At the r2SCAN+rVV10 level, monoclinic PaLa2Cs2Se6 (space group C2/m) shows a heat capacity at 50 K and constant volume of 140 J/(mol K), a heat capacity at 100 K and constant volume of 222 J/(mol K), a heat capacity at 200 K and constant volume of 260 J/(mol K), a heat capacity at 298 K and constant volume of 267 J/(mol K), a heat capacity at 600 K and constant volume of 273 J/(mol K) and a heat capacity at 1000 K and constant volume of 274 J/(mol K).